DFT results

crystal & symmetry & case & functional & remark & result \\
\hline
rhombohedral Zr2Ru3Sb2 (zirconium ruthenium antimonide) & R3m & (10-11) face, terminated by Zr over Ru, Sb, Ru, Zr and Ru, from the bulk band edges & DFT-HSE06 & - & surface electron affinity χ 1.91 eV \\
tetragonal Sc2WRh5B2 (scandium tungsten rhodium boride) & P4/mbm & - & DFT-r2SCAN & - & Vzz at the Sc nucleus 1.14 ×10²¹ V/m²; asymmetry parameter of the electric field gradient at Sc 0.75; unsigned quadrupole coupling constant (QCC) of Sc 6.05 MHz; highest pure quadrupole resonance frequency of scandium 1.22 MHz; Vzz at the W nucleus -4.21 ×10²¹ V/m²; asymmetry parameter of the electric field gradient at W 0.00 \\
rhombohedral La8RhIr3Au4 intermetallic & R-3m & - & DFT-r2SCAN & - & CIELAB lightness L* 76; a* coordinate in CIELAB color space 9; CIELAB b* 11; metric chroma C*ab 14 \\
TiCu3 & Pm-3m & - & r2SCAN+rVV10 & - & DOS within ~0.2 eV of EF 1.178 states/eV per atom; ⟨vF⟩ 2.717 10⁵ m/s; spin polarisation near the Fermi level 40.63 %; largest local magnetic moment (spin contribution) 1.022 Bohr magnetons \\
triclinic AgCoPO4(0 1 1) surface & P-1 & terminated by O over O and AgCoP, from the bulk band edges & r2SCAN+U & - & surface electron affinity χ 3.74 eV \\
trigonal Hf3TaAl2C2 (hafnium tantalum aluminum carbide) & P3m1 & - & DFT-r2SCAN & - & unscreened plasma frequency 3.66 eV; root-mean-square Fermi velocity 5.02 ×10⁵ m/s; figure of merit ρ0λ 20.0 ×10⁻¹⁶ Ω m²; plasma frequency along the direction where it is lowest 2.86 eV; maximum plasma frequency 4.00 eV; ρ0λ along the best axis 18.2 ×10⁻¹⁶ Ω m² \\
tetragonal V5S4 (vanadium sulfide) & I4/m & - & DFT-HSE06 & - & minimum electron effective mass m*e,min over all directions 0.44 m_e; largest eigenvalue of the electron effective-mass tensor 11 m_e; density of states effective mass for electrons 6.0 m_e; NC (300 K) 3.7e+20 cm⁻³; effective hole mass 4.1 m_e; hole effective mass along the lightest direction 1.5 m_e \\
Sc5AuAl4 & P4/mmm & - & DFT-r2SCAN & - & enthalpy of formation -0.54 eV atom⁻¹ \\
rutile TiO2 & P42/mnm & pair made of oxygen-site fluorine and titanium-site magnesium & DFT-HSE06 & sensitive to the host's soft mode; the host may rearrange around F_O–Mg_Ti(+1) & binding energy for Fermi level at the host's own trapped hole's level (> 0 is attractive) 0.32 eV \\
orthorhombic InAlS3 (indium aluminum sulfide) & Cmc21 & - & r2SCAN and r2SCAN+rVV10 & - & refractive index na (E ∥ a) 2.468; index of refraction for b-polarized light 2.226; index of refraction for c-polarized light 2.633 \\
triclinic Bi3TaO7 (bismuth tantalum oxide) & P-1 & oxygen self-interstitial & DFT-HSE06 & further charges may be stable & (2−/0) transition level above the valence band 0.92 eV; (2−/0) transition level below the conduction band 2.80 eV \\
monoclinic Sr2Sn3O8 (strontium tin oxide) & C2/m & - & DFT-HSE06 & - & computed band gap Eg 4.10 eV \\